First-principles data

Within r²SCAN, Bi4Ti3O12 (R-3) is found to have an E_form of -2.2 eV atom⁻¹.
Within Boltzmann equation in the hybrid HSE06, BeI2 (Fdd2) (temperature: 300) is found to have an orientation-averaged phonon thermal conductivity at 300 K calculated with the HSE06 hybrid functional of 0.44 W/mK, a lowest principal lattice thermal conductivity (LTC) at 300 K from an HSE06 phonon BTE calculation of 0.29 W/mK, a HSE06 Boltzmann-transport lattice thermal conductivity anisotropy (highest/lowest direction) at 300 K of 1.96, a HSE06-BTE average phonon linewidth normalized by frequency at 300 K of 2.80 % and a coherence fraction κ_C/κ_L at 300 K (HSE06, BTE) of 23.00 %.